First-principles data

compound & space group & method & remark & bulk-to-shear modulus ratio & vl [km/s] & shear wave velocity [km/s] & average sound velocity [km/s] & ΘD [K] & minimum phonon thermal conductivity [W/(m·K)] \\
\hline
GaTeSe2 & Pm & r²SCAN+rVV10 & - & 1.74 & 2.85 & 1.63 & 1.81 & 175 & 0.36 \\
ScHf2Ni4Si4 & Immm & r2SCAN & metallic, and in good metals electrons carry most of the heat & 1.53 & 6.34 & 3.74 & 4.15 & 512 & 1.3 \\
francium lithium phosphide FrLi2P & Pmmn & r²SCAN+rVV10 & - & 1.73 & 3.03 & 1.73 & 1.93 & 195 & 0.42 \\
strontium rhodium oxide Sr6Rh5O15 & R32 & r2SCAN & - & 2.15 & 5.15 & 2.76 & 3.08 & 385 & 1.0 \\
Mg-Rh-Zn compound Mg3Rh3Zn & Cmmm & r2SCAN & metallic, and in good metals electrons carry most of the heat & 2.02 & 5.05 & 2.76 & 3.08 & 362 & 0.92 \\
ruthenium germanide Ru3Ge7 & Im-3m & r2SCAN & metallic, and in good metals electrons carry most of the heat & 4.81 & 4.78 & 1.93 & 2.18 & 256 & 0.75 \\
magnesium titanium sulfide MgTi4S8 & C2/m & r2SCAN & metallic, and in good metals electrons carry most of the heat & 1.51 & 5.80 & 3.44 & 3.81 & 423 & 0.98 \\
Fe-Zn compound Fe3Zn2 & P-1 & r2SCAN & metallic, and in good metals electrons carry most of the heat & 2.40 & 5.20 & 2.69 & 3.02 & 387 & 1.1 \\
NbV3C2P2 & P3m1 & r2SCAN & metallic, and in good metals electrons carry most of the heat & 1.50 & 8.67 & 5.15 & 5.70 & 748 & 2.0 \\
C4H6Cl2CuN2O2 & Pc & r²SCAN+rVV10 & - & 2.23 & 3.73 & 1.98 & 2.21 & 300 & 0.89 \\
cadmium manganese bromide CdMnBr4 & R-3m & r²SCAN+U+rVV10 & - & 1.99 & 2.74 & 1.50 & 1.67 & 164 & 0.35 \\
Y-Mg-Pt-Al compound Y2MgPt4Al3 & P-4m2 & r2SCAN & metallic, and in good metals electrons carry most of the heat & 3.62 & 4.33 & 1.95 & 2.19 & 247 & 0.65 \\